DFT results

Formula & Symmetry & Functional & Spin polarisation of the current, negative for the minority spin [%] & Lowest plasma frequency of any direction [eV] & Highest plasma frequency of any direction [eV] & Resistivity times mean free path [10⁻¹⁶ Ω m²] & Resistivity times mean free path, along the best axis [10⁻¹⁶ Ω m²] & Resistivity times mean free path, along the worst axis [10⁻¹⁶ Ω m²] \\
\hline
tetragonal GaGe$_2$ & I4$_1$/amd & r²SCAN & 0.00 & 3.57 & 5.09 & 19.1 & 15.6 & 35.4 \\
rhombohedral Mg$_4$Pt$_2$Cd & R$\bar{3}$m & r²SCAN & 0.00 & 3.91 & 5.88 & 14.4 & 12.4 & 21.4 \\